[DFT (PBE)] aluminate sodalite Ca₄Al₆WO₁₆ [No. 217]: orientation-averaged shear modulus G = 34.4 GPa, orientation-averaged Young's modulus = 90.4 GPa, isotropic Poisson's ratio = 0.315, second-order elastic constant C11 = 106 GPa, second-order elastic constant C12 = 69.2 GPa, second-order elastic constant C13 = 69.2 GPa
[r2SCAN meta-GGA] Ce₃Pb₂Sn₅ [No. 65]: Fermi-level DOS projected onto Ce 5d orbitals (per eV per Ce atom) = 0.38, Fermi-level DOS projected onto Ce 4f orbitals (per eV per Ce atom) = 0.67, Fermi-level DOS projected onto Pb 6s orbitals (per eV per Pb atom) = 0.038, Fermi-level DOS projected onto Pb 6p orbitals (per eV per Pb atom) = 0.41, Fermi-level DOS projected onto Sn 5s orbitals (per eV per Sn atom) = 0.049, Fermi-level DOS projected onto Sn 5p orbitals (per eV per Sn atom) = 0.29
[DFT (PBEsol)] CrNbO₃ [No. 148]: spectral reflectance at 589 nm = 45.26 %, real refractive index (589 nm) = 2.797, extinction coefficient at 589 nm = 2.454, real refractive index (193 nm) = 2.059, extinction coefficient at 193 nm = 1.238
[r2SCAN meta-GGA] BaSr2In [Immm]: Ba magnetic moment = 0.07 μB, Sr magnetic moment = 0.06 μB
[r2SCAN meta-GGA] AgCu2SbSe4 [I-4]: formation energy per atom = -0.2 eV per atom
[r2SCAN meta-GGA] NaCoGe2O6 [Cm]: formation energy per atom = -1.8 eV per atom
[r2SCAN meta-GGA] Y₂Ti₄Al₃C₃ [No. 15]: N(E_F) = 0.38 per eV per atom
[r²SCAN+rVV10] amorphous Sb15Ge13Te48Se24 (remark: a learned potential made the glass; this method failed its lab check; its conductivities tend to be low): κ at room temperature in the Allen-Feldman model = 0.133 W/mK, thermal diffusivity at room temperature = 0.112 mm²/s
[r2SCAN meta-GGA] Nb4CuGa [I422]: DOS within ~0.2 eV of E_F = 0.739 states/eV per atom
[r2SCAN meta-GGA] Y₃BiTe₂ [No. 71]: crystallographic density D_x = 6.73 g/cm3, formation energy ΔE_cp relative to the most competing phases = 13 meV/atom, atomisation energy per atom = 4.61 eV per atom, density of states at the Fermi level = 0.48 per eV per atom
[HSE06 hybrid DFT] Bi8In3GaNb4O28 [P2/m]: theoretical energy gap = 3.0 eV
[r²SCAN + spin-orbit coupling] NaMnSb [No. 129]: magnetocrystalline anisotropy K = 0.92 MJ/m³, magnetic anisotropy ΔE = 0.43 meV per magnetic atom